Calculated properties

| crystal | space group | theory | result |
|---|---|---|---|
| Ti4MnIr3 intermetallic | No. 139 | r2SCAN meta-GGA | average atomic basin volume of titanium from Bader analysis 9.0 Å3; average atomic basin volume of manganese from Bader analysis 14.0 Å3; average atomic basin volume of iridium from Bader analysis 21.8 Å3 |
| Ba3CaIrO6 | R-3c | r2SCAN meta-GGA | average atomic basin volume of barium from Bader analysis 23.3 Å3; average atomic basin volume of calcium from Bader analysis 12.1 Å3; average atomic basin volume of iridium from Bader analysis 12.2 Å3; average atomic basin volume of oxygen from Bader analysis 14.0 Å3 |
| Ca8P5 | Amm2 | r2SCAN+rVV10 | average atomic basin volume of calcium from Bader analysis 15.3 Å3; average atomic basin volume of phosphorus from Bader analysis 41.1 Å3 |
| CsTlHgSe2 (cesium thallium mercury selenide) | No. 13 | r2SCAN+rVV10 | average atomic basin volume of cesium from Bader analysis 39.3 Å3; average atomic basin volume of thallium from Bader analysis 30.3 Å3; average atomic basin volume of mercury from Bader analysis 26.0 Å3; average atomic basin volume of selenium from Bader analysis 36.6 Å3 |
| La4ScMg3 intermetallic | No. 123 | r2SCAN meta-GGA | average atomic basin volume of lanthanum from Bader analysis 32.8 Å3; average atomic basin volume of scandium from Bader analysis 32.8 Å3; average atomic basin volume of magnesium from Bader analysis 29.3 Å3 |
| KAtF2 | No. 166 | r2SCAN meta-GGA | average atomic basin volume of potassium from Bader analysis 21.2 Å3; average atomic basin volume of astatine from Bader analysis 47.5 Å3; average atomic basin volume of fluorine from Bader analysis 17.5 Å3 |
| CoAgIO6 | No. 5 | r2SCAN meta-GGA | average atomic basin volume of silver from Bader analysis 15.6 Å3; average atomic basin volume of cobalt from Bader analysis 7.0 Å3; average atomic basin volume of iodine from Bader analysis 8.9 Å3; average atomic basin volume of oxygen from Bader analysis 12.3 Å3 |
| FeIn2Te4 (iron indium telluride) | No. 121 | r2SCAN+rVV10 | average atomic basin volume of iron from Bader analysis 16.8 Å3; average atomic basin volume of indium from Bader analysis 24.5 Å3; average atomic basin volume of tellurium from Bader analysis 42.6 Å3 |